Computed values

GePtO₄ (Cmmm, #65) by MACE-MPA-0 (machine-learned potential) -> volume of the unit cell 128.1 Å³, number of formula units Z 2, volume per atom 10.67 Å³
K₅CuAs₂ (R3̄m, #166) by HSE -> volume of the unit cell (hexagonal axes) 753.2 Å³, number of atoms in the cell 24, volume per atom 31.38 Å³
ordered Na₀.₅Cs₀.₅SrCl₃ (R3, #146) by BLYP -> volume of the unit cell (hexagonal axes, 30 atoms) 1062 Å³
MgNi6In6 (Immm) by r²SCAN -> volume of the unit cell (Z = 2) 417.0 Å³, volume per atom 16.04 Å³
RbCsMgBr₃Cl (Imm2, #44) by r²SCAN -> volume of the unit cell (Z = 2) 476.6 Å³
Sn₃SSe₅ (P31m, #157) by rev-vdW-DF2 -> volume of the unit cell 231.6 Å³, number of atoms in the cell 9
Bi₂VTe₄ (R3̄m, #166) by r2SCAN+rVV10 -> volume of the unit cell (hexagonal axes) 663.6 Å³, number of formula units Z 3
NbWC₂ (R3̄m, #166) by PET-MAD-S 1.6 (machine-learned potential) -> volume of the unit cell (hexagonal axes, 12 atoms) 129.8 Å³